DFT results

Formula & Space group & Theory & Result \\
\hline
C10H6Cu2N4 & C2/c & r2SCAN+rVV10 shifted to the HSE06 gap & long-wavelength limit of the optical refractive index n$_∞$ 1.95; high-frequency dielectric constant ε$_∞$ 3.78; n at 589 nm 2.05; static electronic birefringence 0.452; birefringence (λ = 589 nm) 0.567; reciprocal dispersive power 9.6 \\
C$_{12}$H$_{10}$Cl$_2$CsN$_2$O$_4$ & No. 2 & r2SCAN+rVV10 shifted to the HSE06 gap & long-wavelength limit of the optical refractive index n$_∞$ 2.18; high-frequency dielectric constant ε$_∞$ 4.75; n at 589 nm 1.95; static electronic birefringence 0.696; birefringence (λ = 589 nm) 1.027; direct optical absorption onset E$_{onset}$ at 1 μm⁻¹ 0.78 eV \\
NaPbSI & No. 160 & r2SCAN+rVV10 shifted to the HSE06 gap & long-wavelength limit of the optical refractive index n$_∞$ 2.46; high-frequency dielectric constant ε$_∞$ 6.04; n at 589 nm 2.65; static electronic birefringence 0.040; birefringence (λ = 589 nm) 0.060; reciprocal dispersive power 9.6 \\
PbNp(PO$_4$)$_2$ & No. 148 & r2SCAN shifted to the HSE06 gap & long-wavelength limit of the optical refractive index n$_∞$ 1.86; high-frequency dielectric constant ε$_∞$ 3.47; n at 589 nm 1.89; static electronic birefringence 0.001; birefringence (λ = 589 nm) 0.002; reciprocal dispersive power 44 \\
TcH$_2$Br$_6$ & No. 15 & r2SCAN+rVV10 shifted to the HSE06 gap & long-wavelength limit of the optical refractive index n$_∞$ 2.13; high-frequency dielectric constant ε$_∞$ 4.54; n at 589 nm 2.33; static electronic birefringence 0.148; birefringence (λ = 589 nm) 0.178; direct optical absorption onset E$_{onset}$ at 1 μm⁻¹ 2.45 eV \\
Pb3MgBr8 & R-3m & r2SCAN+rVV10 shifted to the HSE06 gap & long-wavelength limit of the optical refractive index n$_∞$ 2.11; high-frequency dielectric constant ε$_∞$ 4.46; n at 589 nm 2.20; static electronic birefringence 0.091; birefringence (λ = 589 nm) 0.104; reciprocal dispersive power 17 \\
CsPuCl5 & C2/c & r2SCAN+rVV10 shifted to the HSE06 gap & long-wavelength limit of the optical refractive index n$_∞$ 1.80; high-frequency dielectric constant ε$_∞$ 3.25; n at 589 nm 1.86; static electronic birefringence 0.098; birefringence (λ = 589 nm) 0.100; direct optical absorption onset E$_{onset}$ at 1 μm⁻¹ 2.69 eV \\
ZrGeTe$_3$Se & No. 36 & r2SCAN+rVV10 shifted to the HSE06 gap & long-wavelength limit of the optical refractive index n$_∞$ 3.74; high-frequency dielectric constant ε$_∞$ 14.0; n at 589 nm 4.02; static electronic birefringence 0.596; birefringence (λ = 589 nm) 0.982; direct optical absorption onset E$_{onset}$ at 1 μm⁻¹ 0.90 eV \\